Calculations on tetragonal Sr$_2$NiScPO$_3$ (P4/nmm) with r²SCAN yield a light transmittance τ$_v$ of a 10 nm layer of 71 %, a spectral extent of optical hyperbolicity of 0.93 eV and an interband ε$_2$ averaged over 800–2500 nm of 0.36.

Calculations on EuGe2-type CaSi2 (P-3m1) with r²SCAN yield a light transmittance τ$_v$ of a 10 nm layer of 26 %, a spectral extent of optical hyperbolicity of 0.04 eV and an interband ε$_2$ averaged over 800–2500 nm of 3.0.